Calculated properties

At the vdW-DF-cx level, cubic intermetallic Li2NiIn in F-43m, cubic (lattice fixed to that of Li2PtIn) shows a bulk elastic modulus of 43 GPa. According to DFT (r2SCAN), CaLaNiCu in Amm2 has a bulk elastic modulus of 47 GPa. According to DFT (r2SCAN), CaYSc2S4 in P2/m has a bulk elastic modulus of 92 GPa. According to r2SCAN+rVV10, tetragonal CaMgSb (calcium magnesium antimonide) in I4/mmm, tetragonal has a bulk elastic modulus of 48 GPa. According to DFT (r2SCAN), tetragonal CaNiPdSi2 (calcium nickel palladium silicide) in I-4m2, tetragonal has a bulk elastic modulus of 115 GPa. At the r2SCAN+rVV10 level, rocksalt SnSb shows a bulk elastic modulus of 61 GPa. At the DFT (r2SCAN) level, rhombohedral BiScO3 (bismuth scandium oxide) in R-3, rhombohedral shows a bulk elastic modulus of 117 GPa. At the DFT (r2SCAN) level, trigonal ordered Ta0.25Nb0.75Cr2 in P3m1, trigonal shows a bulk elastic modulus of 247 GPa. At the DFT (r2SCAN) level, monoclinic NiP2 in C2/c shows a bulk elastic modulus of 120 GPa. According to DFT (r2SCAN), monoclinic Rb3LaF6 (rubidium lanthanum fluoride) in P21/c, monoclinic has a bulk elastic modulus of 28 GPa. According to r2SCAN+rVV10, cubic NaIn5S8 (sodium indium sulfide) in F-43m, cubic has a bulk elastic modulus of 67 GPa. At the DFT (PBEsol) level, cubic intermetallic PtPb2 in Fm-3m, cubic shows a bulk elastic modulus of 83 GPa. According to DFT (r2SCAN), orthorhombic La3Ir4Si4 (lanthanum iridium silicide) in Immm, orthorhombic has a bulk elastic modulus of 145 GPa. According to r2SCAN+rVV10, monoclinic Bi3ScS6 (bismuth scandium sulfide) in P21/m, monoclinic has a bulk elastic modulus of 46 GPa. According to r2SCAN+rVV10, triclinic C22H32N2O11 in P1, triclinic has a bulk elastic modulus of 14 GPa. According to DFT (PBEsol), CsAlTe2 in C2 has a bulk elastic modulus of 9 GPa. At the DFT (r2SCAN) level, Nb4BC2 in Cmcm shows a bulk elastic modulus of 261 GPa. According to DFT (r2SCAN), monoclinic CaBO2(OH) in P21/c, monoclinic has a bulk elastic modulus of 78 GPa. At the DFT (LDA) level, cubic intermetallic PdAl2 in Fm-3m, cubic shows a bulk elastic modulus of 127 GPa. At the DFT (r2SCAN) level, rhombohedral intermetallic Y2Ir3Al in R-3m, rhombohedral shows a bulk elastic modulus of 172 GPa. According to DFT (r2SCAN), Hf2BO in R-3m has a bulk elastic modulus of 191 GPa. According to DFT (r2SCAN), Zn2InGaAs2S2 in Pm has a bulk elastic modulus of 68 GPa. At the DFT (r2SCAN) level, trigonal YMnNi2Ge2 (yttrium manganese nickel germanide) in P-3m1, trigonal shows a bulk elastic modulus of 123 GPa. At the DFT (r2SCAN) level, monoclinic Cs2H2P2O7 in C2/c, monoclinic shows a bulk elastic modulus of 25 GPa.